DFT results

Compound & Symmetry & Functional & Result \\
\hline
Pd3PtGeSi3 & Pm & PET-OMat-S (machine-learned potential) & unit-cell volume (Z = 1) 124.5 Å³ \\
Ru4Na3O12 & P1 & DFT (r2SCAN) & cell volume V 247.4 Å³; number of formula units Z 1 \\
SnThCs2Te4 & P2/m & r2SCAN+rVV10 & volume of the conventional unit cell 330.0 Å³; number of atoms in the cell 8; volume per atom 41.25 Å³ \\
CdAu3Y4 & P4/mmm & r2SCAN+SOC & cell volume (8 atoms) 189.3 Å³; volume per atom 23.66 Å³ \\
Ti3MoCN3 & R3m & DFT-PBEsol & unit cell volume (hexagonal axes) 229.2 Å³; number of atoms in the cell 24 \\
MgNaAs & P-6m2 & DFT (r2SCAN) & conventional cell volume (3 atoms) 77.05 Å³ \\
ordered InAs0.5Sb0.5 & Pmm2 & SevenNet-0+D3(BJ) (machine-learned potential) & unit cell volume 379.6 Å³; number of atoms in the cell 12; volume per atom 31.63 Å³ \\
Pd3Se2 & R32 & r2SCAN+SOC & volume of the unit cell (hexagonal axes) 283.5 Å³; number of formula units Z 3 \\
CdI2-type MgI2 & - & DFT (LDA) & conventional cell volume (Z = 1) 96.24 Å³; volume per atom 32.08 Å³ \\
In9Cu11 & P2/m & DFT (r2SCAN) & unit cell volume 332.4 Å³; number of atoms in the cell 20 \\
BSi2Sb & I-42d & vdW-DF2 & unit-cell volume 319.4 Å³; number of formula units Z 4 \\
GaIn3N4 & I-42m & SOGGA11 & unit cell volume 232.4 Å³; number of formula units Z 2 \\
Ruddlesden–Popper V2Sr3O7 & - & hybrid DFT (HSE06) & volume of the unit cell 298.6 Å³; number of atoms in the cell 24; volume per atom 12.44 Å³ \\
SnHfO4 & Cmmm & DFT-PBE & volume of the unit cell 152.9 Å³; number of atoms in the cell 12 \\
CuBi2SbSe5 & Cmc2_1 & r2SCAN+rVV10 & cell volume 931.7 Å³; number of formula units Z 4; volume per atom 25.88 Å³ \\
Ru2La8C & C2/m & DFT (r2SCAN) & unit cell volume (22 atoms) 678.7 Å³ \\
Al5InPSb5 & P3m1 & PET-OMat-S (machine-learned potential) & conventional cell volume (Z = 1) 354.1 Å³ \\
zinc-blende GaP & F-43m & DFT (r2SCAN) & unit cell volume 162.0 Å³; number of formula units Z 4; volume per atom 20.25 Å³ \\
Sc3K3TeSe5 & Cm & PET-OMat-S (machine-learned potential) & conventional cell volume 665.0 Å³; number of formula units Z 2 \\
Fe2BaC2 & I4/mmm & BLYP & conventional cell volume (10 atoms) 147.3 Å³ \\
GeSe2 & P3121 & DFT (r2SCAN) & volume of the unit cell 246.4 Å³; number of atoms in the cell 9 \\
Na3Li8CuAl12O24 & R-3m & hybrid DFT (HSE06) & cell volume V (hexagonal axes, Z = 3) 1221 Å³; volume per atom 8.480 Å³ \\
Fe9Ta2Sc & R-3m & DFT (r2SCAN) & cell volume (hexagonal axes, Z = 3) 484.9 Å³; volume per atom 13.47 Å³ \\
PtPdNi4 & P4/mmm & DFT (r2SCAN) & volume of the unit cell (Z = 2) 146.8 Å³; volume per atom 12.23 Å³ \\